First-principles data

| compound | space group | method | remark | result |
|---|---|---|---|---|
| Ga2Ni4Y2Sr | C2/m | r2SCAN | - | cell volume V 333.9 Å³; number of formula units Z 2; volume per atom 18.55 Å³ |
| TiCu2F8 | C2/m | r2SCAN | - | cell volume V (Z = 2) 260.0 Å³ |
| Co2PtAl | Pmmm | SevenNet-l3i5 (machine-learned potential) | - | cell volume V 50.98 Å³; number of formula units Z 1 |
| BiBa4NTe | I4mm | r2SCAN+rVV10 | - | cell volume V (14 atoms) 518.3 Å³ |
| B2 YbZn | Pm-3m | r2SCAN | doubtful | cell volume V 44.58 Å³; number of atoms in the cell 2 |
| IrRe3 | P63/mmc | PBE | - | cell volume V (Z = 2) 118.1 Å³ |
| Mg3SrBaF10 | P21/c | r2SCAN | - | cell volume V (Z = 4) 762.6 Å³ |
| zinc-blende HgSe | F-43m | PBEsol | - | cell volume V (8 atoms) 232.1 Å³ |
| VTaCuO6 | P1 | PET-OMat-S (machine-learned potential) | not the ground state | cell volume V 108.5 Å³; number of formula units Z 1 |
| La3Th4Ga3 | P-1 | r2SCAN | - | cell volume V 2379 Å³; number of formula units Z 8 |
| Li2SrTa2O7 | I4/mmm | PBEsol | - | cell volume V 283.1 Å³; number of atoms in the cell 24; volume per atom 11.79 Å³ |
| Cs2Mg2Si2O7 | P-31m | r2SCAN | - | cell volume V 168.1 Å³; number of atoms in the cell 13 |